DFT results

When ZrO2 [Pbcn] is calculated with rigid-ion Morse (force field), the conventional cell volume is 151.6 Å³, the number of atoms in the cell is 12 and the volume per atom is 12.63 Å³. When MgHfNbAg [P4mm] is calculated with PBEsol, the cell volume V (Z = 1) is 74.51 Å³. We ran r2SCAN on Sr2WO5 [Pnma] and found that its unit cell volume is 437.8 Å³, its number of formula units Z is 4 and its volume per atom is 13.68 Å³. We ran optB86b-vdW on Mg2BC2 [I4/mmm] and found that its unit-cell volume is 115.1 Å³ and its number of formula units Z is 2. We ran HSE06 on Na2LiO9 [Imm2] and found that its cell volume V (24 atoms) is 287.9 Å³ and its volume per atom is 12.00 Å³. When FeWB4 [Immm] is calculated with HSE06 (remark: doubtful), the cell volume is 102.4 Å³ and the number of formula units Z is 2. We ran r2SCAN on HfSn3Zr4C2 [Fmmm] and found that its conventional cell volume (Z = 4) is 796.4 Å³ and its volume per atom is 19.91 Å³. We ran LAK on fluorite-type CoSi2 and found that its unit cell volume is 152.7 Å³, its number of formula units Z is 4 and its volume per atom is 12.72 Å³. We ran r2SCAN+rVV10 on K2LiPuBr6 [P21/c] and found that its unit-cell volume (Z = 2) is 621.4 Å³ and its volume per atom is 31.07 Å³. We ran r2SCAN on Mg2Cd2SeS3 [P1] and found that its conventional cell volume is 193.0 Å³ and its number of formula units Z is 1. We ran r2SCAN on Sr12Zn6Al [Im-3] and found that its unit cell volume is 1403 Å³ and its number of atoms in the cell is 38. When Hf4CN2 [I-4m2] is calculated with PET-MAD-S 1.6 (machine-learned potential), the unit cell volume is 189.1 Å³ and the number of formula units Z is 2. We ran r2SCAN on cubic K2SnCl6 and found that its volume of the conventional unit cell is 999.3 Å³ and its number of formula units Z is 4. When Ti4Co3Pd [R-3m] is calculated with r2SCAN (remark: doubtful), the unit-cell volume (hexagonal axes) is 337.2 Å³ and the number of formula units Z is 3. When Mg2SnGeO4 [Cm] is calculated with r2SCAN, the cell volume (16 atoms) is 206.3 Å³. We ran MACE-MPA-0 (machine-learned potential) on Hf6VSb2 [P-62m] and found that its unit-cell volume (9 atoms) is 190.5 Å³. When RbLiMoO4 [P63] is calculated with AM05, the cell volume is 262.0 Å³ and the number of atoms in the cell is 14. When Ba8NiPt3 [R-3m] is calculated with HSE06, the unit cell volume (hexagonal axes, Z = 3) is 1647 Å³. When PrVO4 [P21/c] is calculated with r2SCAN, the unit cell volume (Z = 4) is 326.9 Å³ and the volume per atom is 13.62 Å³. When Cr2AgS4 [C2/m] is calculated with PBEsol, the unit cell volume (14 atoms) is 243.0 Å³. We ran r2SCAN on Pd6CuZn [P4/mmm] and found that its unit cell volume (8 atoms) is 114.6 Å³. When MgScAuPt [P4mm] is calculated with rSCAN, the volume of the conventional unit cell is 71.00 Å³, the number of atoms in the cell is 4 and the volume per atom is 17.75 Å³. When Co3Zn2Ga [P-3m1] is calculated with optPBE-vdW, the volume of the conventional unit cell is 71.88 Å³ and the number of formula units Z is 1. We ran PBEsol on LaNiRuAl2 [P4/nmm] and found that its unit cell volume is 179.2 Å³ and its number of formula units Z is 2.